First-principles data

BiSb [Fm-3m]
functional: AM05
cell volume V (8 atoms): 254.0 Å³

Al₄Cu₄MoV₃ [I4mm]
functional: PET-MAD-S 1.6 (machine-learned potential)
cell volume V (Z = 2): 322.5 Å³

Mg₂Be₂STe₃ [Pmm2]
functional: BLYP+D4
cell volume V: 196.6 Å³
number of formula units Z: 1

Bi₂AuAgCaBa [C2/m]
functional: PET-OMat-S (machine-learned potential)
cell volume V (Z = 4): 729.3 Å³
volume per atom: 30.39 Å³

HfLa₂CaO₆ [P6̄m2]
functional: DFT (LDA)
cell volume V: 153.9 Å³
number of atoms in the cell: 10

ScVO4 [P-1]
functional: r2SCAN+U
cell volume V: 509.8 Å³
number of atoms in the cell: 36

SnZrPb₂Se₆ [Cm]
functional: PET-OMat-S (machine-learned potential)
cell volume V: 707.9 Å³
number of formula units Z: 2
volume per atom: 35.39 Å³

high-temperature cubic SnNi₃
functional: DFT-PBE
cell volume V: 209.3 Å³
number of atoms in the cell: 16
volume per atom: 13.08 Å³

MgIr₃V₂ [P4/mmm]
functional: LAK
cell volume V (Z = 1): 86.70 Å³
volume per atom: 14.45 Å³

GaCa [Cmcm]
functional: PET-OMat-S (machine-learned potential)
cell volume V (Z = 4): 210.3 Å³

LaHO2 [P21/m]
functional: MACE-MPA-0 (machine-learned potential)
cell volume V: 109.9 Å³
number of formula units Z: 2

PdPt₃Ge₂Si₂ [Pm]
functional: DFT-PBEsol
cell volume V: 124.1 Å³
number of formula units Z: 1
volume per atom: 15.51 Å³

baria [P4/nmm]
functional: PET-MAD-S 1.6+D3(BJ) (machine-learned potential)
cell volume V: 79.28 Å³
number of formula units Z: 2

Ni₉Mg₂Ca [R3̄m]
functional: DFT (r2SCAN)
cell volume V (hexagonal axes, 36 atoms): 469.8 Å³

Ti4InMgC2 [P-6m2]
functional: DFT-PBEsol
cell volume V: 119.4 Å³
number of formula units Z: 1

PbSnO₂ [Cmc2₁]
functional: rev-vdW-DF2
cell volume V: 291.7 Å³
number of atoms in the cell: 16